Computed values

With r2SCAN, we obtain for HoCo6Ge6 (P6/mmm) a M<sub>tot</sub> (excl. 4f) of 0.00 μB per formula unit.